Computed values

crystal	symmetry	theory	result
MgAl2O4 spinel	-	diffusion Monte Carlo on cohesion (with LDA's fixed nodes, against r2SCAN)	ΔE_coh (DMC − DFT) -0.04 eV atom⁻¹
AgCo2F6	P-1	r2SCAN+U	stiffness coefficient c11 72.6 GPa; stiffness coefficient c12 64.7 GPa; stiffness coefficient c13 63.2 GPa; stiffness coefficient c22 135 GPa; stiffness coefficient c23 83.3 GPa; stiffness coefficient c33 128 GPa